Computed values

Calculations on BaTeF6 (C2/m) (on the lattice of SrTeF6) with AK13 (remark: doubtful: a control may not isolate what it is meant to, or may not be quite as described) yield a calculated direct gap E_g,dir of 5.009 eV.
With r²SCAN, we obtain for RuGa2BiO8 (Cmmm) a C44 of 99.8 GPa, a C55 of 78.5 GPa and a C66 of 43.2 GPa.
With r²SCAN, we obtain for CdNa4Si2Se6 (C2) a hole effective mass at 16° from [10−1] of 1.8 m₀, a hole effective mass along [010] of 2.0 m₀ and a hole effective mass at 10° from [101] of 3.1 m₀.
Calculations on Ga4NP3 (Pmm2) with GFN1-xTB (tight binding) (remark: without LO-TO splitting) yield an ω_max(Γ) of 380 cm⁻¹.
With r²SCAN, we obtain for Sn3AlCa4 (Pmm2) a calculated band-gap energy (incl. SOC) of 0.00 eV.
Calculations on MnTbB4 (Pbam) with r²SCAN yield an EFG V_zz (Mn) of 5.12 ×10²¹ V/m², an EFG asymmetry (Mn) of 0.59, a magnitude of e²qQ/h at the Mn site of 40.9 MHz and a highest zero-field quadrupole resonance frequency of the Mn nuclei of 11.6 MHz.
With r2SCAN+rVV10, we obtain for UTl3S4 (Cmmm) an energy above the convex hull of 32 meV atom⁻¹, a crystal binding energy relative to isolated atoms of 4.11 eV atom⁻¹, a density of 7.31 g/cc and a formation energy with SOC of -0.888 eV atom⁻¹.
Calculations on CsK5Ru2O9 (Pnma) with r2SCAN shifted to the HSE06 gap yield a refractive index n_a at 589 nm of 2.05, an index of refraction for b-polarized light (589 nm) of 1.90 and a n (E ∥ c, λ = 589 nm) of 2.16.
With r2SCAN+rVV10, we obtain for a neutral In vacancy (V_In) in In6Se7 (P2_1/m) (2e site (0.47, 0.25, 0.77), under In-rich conditions) a defect formation enthalpy ΔH_f of 0.8 eV.
With GGA-PBEsol, we obtain for FeAsO4 (I4_1md) a transverse acoustic velocity v_T in polycrystalline form of 4.653 km s⁻¹ and a Θ_D (elastic) of 740.4 K.
Calculations on CrNaAsO (Pmma) with r²SCAN yield a Cr–O nearest-neighbor distance of 1.87 Å, a Na–O nearest-neighbor distance of 2.20 Å and a Cr–As nearest-neighbor distance of 2.61 Å.
Calculations on crystalline TaAlN2 on amorphous Al2O3 with 2 O/nm² between them with r²SCAN (remark: a learned potential made the glass) yield a separated-electrode WF of 4.588 eV and an unrelaxed W_ad of 3.228 J m⁻².
With r²SCAN, we obtain for RuMgB (Fddd) a K_0 of 169 GPa.
With r²SCAN, we obtain for Co4Fe3Ge (P4/mmm) an unscreened plasma frequency of 5.48 eV, a Fermi velocity v_F (rms) of 7.60 ×10⁵ m/s, a resistivity–mean free path product (ρλ) of 13.9 ×10⁻¹⁶ Ω m², a smallest principal plasma frequency of 5.45 eV, a maximum Drude plasma frequency of 5.49 eV and a ρ_0λ along the best axis of 13.9 ×10⁻¹⁶ Ω m².
With r2SCAN+U, we obtain for Fe2Cu2Ge4O13 (P2_1/m) an energy above the convex hull of 35 meV atom⁻¹ and a density of 4.87 g/cc.
Calculations on BiGaBa2Sb (Pmmn) with r2SCAN+rVV10 yield an EFG V_zz (Ba) of -0.65 ×10²¹ V/m², an EFG asymmetry (Ba) of 0.80, a magnitude of e²qQ/h at the Ba site of 3.70 MHz, a highest zero-field quadrupole resonance frequency of the Ba nuclei of 2.04 MHz, an EFG V_zz (Ga) of 7.93 ×10²¹ V/m² and an EFG asymmetry (Ga) of 0.95.
With r²SCAN, we obtain for Ca4Pd2Au3 (P-3m1) an absorption cross section per particle volume (C_abs/V) for a small sphere immersed in water, 400 to 700 nm of 33 μm²/μm³ and an absorption cross section per particle volume (C_abs/V) for a small sphere immersed in water, 700 to 1350 nm of 5.1 μm²/μm³.
With MS1, we obtain for InLaCa2S4 (P2/m) (remark: doubtful: the gap is so narrow that the bands may be inverted) a conduction-band effective mass of 0.60 m₀.
With r²SCAN, we obtain for AuScLa (P4/nmm) an ε″ (interband, 3 eV) of 11 and an ε″ (interband, 5 eV) of 5.2.
With r²SCAN, we obtain for In3Nb4Ti2C3 (C2/c) a Ti-3d N(E_F) per eV per Ti atom of 0.60, a Nb-4d N(E_F) per eV per Nb atom of 0.55, an In-5s N(E_F) per eV per In atom of 0.007, an In-5p N(E_F) per eV per In atom of 0.13 and a C-2p N(E_F) per eV per C atom of 0.052.
With r2SCAN+rVV10, we obtain for BaSi2As2 (P4_2mc) (at 600 kelvin) a 50% thermal conductivity accumulation frequency at 100 nm grain size of 42 cm⁻¹ and a 90% thermal conductivity accumulation frequency at 100 nm grain size of 164 cm⁻¹.
With AM05, we obtain for the (100) face of Ag2Mg5Ca (Immm) (7.2 Å thick film) a WF of 2.7 eV.
With r²SCAN, we obtain for the (10-11) face of PdPt2Sr6 (P-31m) (14.1 Å thick film) a WF of 2.6 eV.
With r2SCAN+rVV10, we obtain for ZrN2O5 (P-1) a calculated E_g (direct) of 2.93 eV.
With r2SCAN+rVV10, we obtain for Ba4Bi2O (I4mm) an EFG V_zz (O) of 2.97 ×10²¹ V/m², an EFG asymmetry (O) of 0.00, a magnitude of e²qQ/h at the O site of 1.84 MHz and a highest zero-field quadrupole resonance frequency of the O nuclei of 0.552 MHz.
With r2SCAN + spin-orbit coupling, we obtain for OsThH6 (R-3m) a spin-splitting energy ΔE (VB) of 0.00 meV, a valence-band spin-splitting constant of 0.00 eV Å, a conduction-band spin splitting Δ_c of 0.00 meV and a spin-splitting parameter α of the conduction band of 0.00 eV Å.
With r2SCAN+rVV10, we obtain for ordered Hg0.5Cd0.5Se (R3m) a Fermi-level DOS including spin-orbit effects of 0.00 per eV per atom.
Calculations on C16H12Cl2CoN8 (P-1) with r2SCAN+rVV10 yield a C24 of 0.4 GPa, a C25 of 1.1 GPa, a C26 of -8.7 GPa, a C34 of 0.4 GPa, a C35 of 6.3 GPa and a C36 of 0.4 GPa.
With HSE, we obtain for the Ga self-interstitial (Ga_i) in Ga6Ba2O11 (Pnnm) a transition level ε(3+/+) measured from the VBM of 2.80 eV, a transition level ε(3+/+) measured down from the CBM of 1.74 eV, a transition level ε(+/0) measured from the VBM of 4.17 eV and a transition level ε(+/0) measured down from the CBM of 0.37 eV.
With r2SCAN+U, we obtain for Al4Mn13Sb2Si2O28 (C2/m) a magnitude of e²qQ/h at the Sb site of 78.1 MHz, a highest zero-field quadrupole resonance frequency of the Sb nuclei of 22.3 MHz, an EFG V_zz (Si) of 0.70 ×10²¹ V/m² and an EFG asymmetry (Si) of 0.34.
With PBEsol+DMFT at 600 K with a fixed double counting, we obtain for Fe8La21C12Sb7 (Fm-3m) (double counting: fixed, bands: pbesol, kelvin: 600) a proportion of states on the magnetic ions at the poorer edge of the DMFT band gap, defined as 0 if the gap is absent or set by a broad band of 0.00 %.
With rSCAN, we obtain for ordered Ga0.5Al0.5N (P3m1) (same cell size and shape as InAlN2) a conduction-band effective mass of 0.18 m₀.